Crystal & Space group & Functional & Remark & Result \\
\hline
tetragonal In$_{3}$Ru & P4$_{2}$/mnm, No. 136 & GGA-PBEsol & - & cell volume V (16 atoms) 350.6 Å³ \\
c-BN & - & DFT-LDA & - & cell volume V (Z = 4) 46.47 Å³ \\
tetragonal Zn$_{2}$SeTe & P$\bar{4}$m2, No. 115 & GGA-PBE & - & cell volume V 106.0 Å³; number of formula units Z 1 \\
CaAu2F8 & C2/m & rVV10 & - & cell volume V 348.4 Å³; number of atoms in the cell 22; volume per atom 15.84 Å³ \\
Lu3BC3 & Cmcm & r²SCAN & - & cell volume V (Z = 4) 387.0 Å³ \\
tetragonal SnRuPb$_{2}$O$_{6}$ & P4/mmm, No. 123 & MACE-MPA-0 (machine-learned potential) & - & cell volume V (10 atoms) 134.5 Å³ \\
tetragonal NbTiC$_{2}$ & I4$_{1}$/amd, No. 141 & r²SCAN & - & cell volume V 171.4 Å³; number of atoms in the cell 16; volume per atom 10.71 Å³ \\
rhombohedral SbAl$_{2}$B$_{2}$As$_{5}$ & R3m, No. 160 & GGA-PBEsol & - & cell volume V (hexagonal axes) 605.8 Å³; number of atoms in the cell 30 \\
hexagonal VNb$_{4}$CN$_{4}$ & P$\bar{6}$m2, No. 187 & rSCAN & - & cell volume V (Z = 1) 106.9 Å³ \\
Cs$_3$F$_6$Zn & P-1, triclinic & GGA-PBEsol & - & cell volume V 201.7 Å³; number of atoms in the cell 10 \\
tetragonal Co$_{2}$B & I4/mcm, No. 140 & HSE & - & cell volume V 109.3 Å³; number of atoms in the cell 12 \\
triclinic CoGeMoSe$_{6}$ & P1, No. 1 & r2SCAN+rVV10 & - & cell volume V (36 atoms) 833.0 Å³ \\
trigonal WIn$_{2}$O$_{6}$ & P$\bar{3}$1m, No. 162 & SevenNet-0+D3(BJ) (machine-learned potential) & - & cell volume V 109.2 Å³; number of atoms in the cell 9; volume per atom 12.13 Å³ \\
Ti2TaGe3 & Pmmm & GGA-PBEsol & - & cell volume V (Z = 1) 93.69 Å³ \\
trigonal Ru$_{16}$CrBi$_{7}$O$_{48}$ & P$\bar{3}$1m, No. 162 & r²SCAN & - & cell volume V 888.5 Å³; number of formula units Z 1; volume per atom 12.34 Å³ \\
BaGe3Si & I4mm & SCAN & - & cell volume V 236.4 Å³; number of formula units Z 2 \\
cubic CdSc$_{2}$S$_{4}$ & Fd$\bar{3}$m, No. 227 & GGA-PBE & - & cell volume V 1269 Å³; number of formula units Z 8 \\
monoclinic VLiF$_{6}$ & C2/m, No. 12 & r²SCAN & - & cell volume V 202.4 Å³; number of formula units Z 2 \\
tetragonal ZnCu$_{2}$Ni & P4/mmm, No. 123 & CHGNet 0.3.0 (machine-learned potential) & - & cell volume V (4 atoms) 47.86 Å³; volume per atom 11.96 Å³ \\
tetragonal Ti$_{4}$N$_{5}$ & I4/m, No. 87 & GFN1-xTB (tight binding) & - & cell volume V (18 atoms) 168.8 Å³ \\
rhombohedral SnSi$_{37}$ & R3, No. 146 & r²SCAN & - & cell volume V (hexagonal axes) 2335 Å³; number of atoms in the cell 114 \\
orthorhombic AgSr$_{2}$LiP$_{2}$ & Amm2, No. 38 & PET-OMat-S (machine-learned potential) & - & cell volume V (48 atoms) 1107 Å³; volume per atom 23.06 Å³ \\
orthorhombic VTiC & Pmn2$_{1}$, No. 31 & r²SCAN & - & cell volume V (Z = 2) 71.97 Å³ \\
tetragonal Ni$_{2}$ZrSi$_{2}$ & I4/mmm, No. 139 & r²SCAN & - & cell volume V (10 atoms) 135.6 Å³; volume per atom 13.56 Å³ \\
rhombohedral Hf$_{2}$CO & R$\bar{3}$m, No. 166 & optB88-vdW & - & cell volume V (hexagonal axes) 146.9 Å³; number of atoms in the cell 12 \\
trigonal AlBSb$_{2}$ & P3m1, No. 156 & PET-OMat-S (machine-learned potential) & - & cell volume V (Z = 1) 96.40 Å³ \\
orthorhombic PdV & Pmma, No. 51 & HSE & - & cell volume V (Z = 2) 55.14 Å³ \\
hexagonal WNbSe$_{4}$ & P$\bar{6}$m2, No. 187 & GFN1-xTB (tight binding) & doubtful: it relaxed to a cell whose proportions differ from the given one's by over 8% & cell volume V 109.9 Å³; number of atoms in the cell 6 \\
CdZnTe2 & P-4m2 & GGA-PBE & - & cell volume V 131.2 Å³; number of formula units Z 1 \\
tetragonal BiGa$_{2}$Rh$_{4}$V$_{4}$Sb & I$\bar{4}$, No. 82 & r2SCAN+rVV10 & - & cell volume V 413.7 Å³; number of atoms in the cell 24 \\
trigonal ZrGaAsO$_{6}$ & P312, No. 149 & HSE & - & cell volume V 94.05 Å³; number of atoms in the cell 9 \\
cubic Ga$_{6}$CrLaSc & F$\bar{4}$3m, No. 216 & PET-OMat-S (machine-learned potential) & - & cell volume V (36 atoms) 684.2 Å³; volume per atom 19.01 Å³ \\